Simulation summary

yttrium iridium gold carbide Y2IrAuC in P4/mmm
functional: HSE06
unit cell volume: 95.92 Å³
number of atoms in the cell: 5

AlB7N8 in Imm2
functional: GFN1-xTB (tight binding)
remark: doubtful: it relaxed to a cell whose proportions differ from the given one's by over 8%
unit cell volume (32 atoms): 340.4 Å³

intermetallic Zr2Co2Pd in P4/mbm
functional: r²SCAN
unit cell volume: 160.1 Å³
number of formula units Z: 2
volume per atom: 16.01 Å³

InSbCl6 in C2/m
functional: PET-MAD-S 1.6 (machine-learned potential)
unit cell volume (Z = 2): 470.7 Å³

Cs2CdS2O6 in R-3m
functional: PBE
unit cell volume (hexagonal axes, 33 atoms): 635.2 Å³
volume per atom: 19.25 Å³

titanium tungsten oxide TiW2O6 in P2_1/c
functional: r²SCAN
unit cell volume (18 atoms): 196.6 Å³

Lu2TeS in R-3m
functional: r²SCAN
unit cell volume (hexagonal axes): 277.6 Å³
number of formula units Z: 3

actinium cobalt chloride Ac4CoCl5 in Immm
functional: PBEsol
unit cell volume: 593.4 Å³
number of atoms in the cell: 20

intermetallic Rh2CoAl in P3m1
functional: PBEsol
unit cell volume: 50.94 Å³
number of formula units Z: 1
volume per atom: 12.74 Å³

cesium bismuth fluoride CsBi2F7 in C2/m
functional: r²SCAN
unit cell volume: 389.8 Å³
number of formula units Z: 2

intermetallic Mo2RuCu in Cmmm
functional: LDA
unit cell volume: 108.9 Å³
number of atoms in the cell: 8

magnesium lead tin sulfide MgPb2SnS4 in C2/m
functional: PBEsol
unit cell volume: 371.4 Å³
number of atoms in the cell: 16

Tl2CuAuTe2 in Pmn21
functional: r2SCAN+rVV10
unit cell volume (Z = 2): 312.4 Å³

palladium selenide PdSe in F-43m
functional: SevenNet-l3i5 (machine-learned potential)
unit cell volume: 182.7 Å³
number of formula units Z: 4

copper indium manganese selenide Cu2InMnSe4 in I-42m
functional: MACE-MPA-0 (machine-learned potential)
unit cell volume (Z = 2): 383.7 Å³

potassium lead titanium telluride K2PbTiTe4 in P2/m
functional: PBEsol
unit cell volume (Z = 1): 263.6 Å³
volume per atom: 32.95 Å³

Zn2Hg2Se3Te in Pm
functional: r²SCAN
unit cell volume: 219.2 Å³
number of formula units Z: 1

NbTaCSi in R3m
functional: r²SCAN
unit cell volume (hexagonal axes, 12 atoms): 169.5 Å³
volume per atom: 14.13 Å³

hafnium tungsten nickel germanide Hf2WNi4Ge4 in Immm
functional: PBEsol
unit cell volume: 309.3 Å³
number of formula units Z: 2

NiRhAl2 in Imm2
functional: PBEsol
unit cell volume: 104.6 Å³
number of formula units Z: 2

intermetallic TaNbRu2 in Pmmm
functional: PBEsol
unit cell volume: 62.23 Å³
number of formula units Z: 1

copper hafnium oxide CuHfO3 in P-1
functional: r²SCAN
unit cell volume: 891.2 Å³
number of atoms in the cell: 80
volume per atom: 11.14 Å³

Ba2InO3Br in P4/nmm
functional: r2SCAN+D3(BJ)
unit cell volume: 278.8 Å³
number of atoms in the cell: 14

CaTaNO2 in I4/mcm
functional: sX-LDA
unit cell volume (Z = 4): 232.3 Å³